DFT results

Calculations on a dilute Ge solute in Ru9Zn7Sb8 [Fm-3m] with r2SCAN (remark: it replaces Zn; with a chemical potential of -0.28 eV for the replaced atom) yield a heat of solution from its element of -0.81 eV.
With SevenNet-l3i5 (machine-learned potential), we obtain for monoclinic K2SrPb2Se4 [C2/m] a volume of 35.1 Å³ per atom.
With r2SCAN, we obtain for tetragonal PdCu3 [I4/mmm] a states at the Fermi level per eV per atom of its element (Pd 4d) of 0.21 and a states at the Fermi level per eV per atom of its element (Cu 3d) of 0.12.
With r2SCAN, we obtain for Sc3RuSi3 [Pnma] a mean Bader basin volume (Sc) of 11.3 Å³, a mean Bader basin volume (Ru) of 22.8 Å³ and a mean Bader basin volume (Si) of 21.0 Å³.
With r2SCAN, we obtain for Ba2Mg2GeSi [P-6m2] a field gradient Vzz (Ba) of -2.83 ×10²¹ V/m², a field gradient's asymmetry (Ba) of 0.00, a quadrupole coupling size (Ba) of 16.1 MHz, a highest NQR line (Ba) of 8.06 MHz, a field gradient Vzz (Ge) of 0.62 ×10²¹ V/m² and a field gradient's asymmetry (Ge) of 0.00.
With r²SCAN+U, we obtain for monoclinic Na2Mn(SO4)2·4H2O [P21/c] a gap slope with pressure of -5.9 meV/GPa, a computed gap slope with log volume of 0.22 eV, a computed least direct gap slope with log volume of 0.22 eV, a log moment slope with log volume of 0.00 and a hydrostatic bulk modulus of 36.6 GPa.
Calculations on trigonal La6CoSn2S14 [P3] with r2SCAN yield a magnetisation of 0.063 T.
Calculations on monoclinic Os2Se5 [C2/m] with PBEsol yield a shear modulus (Hill average) of 25.19 GPa, a Young's modulus (Hill average) of 63.60 GPa, a Poisson's ratio (Hill average) of 0.262, a longitudinal speed of sound in a polycrystal of 3.115 km/s, a transverse speed of sound in a polycrystal of 1.768 km/s and an elastic Debye temperature of 206.3 K.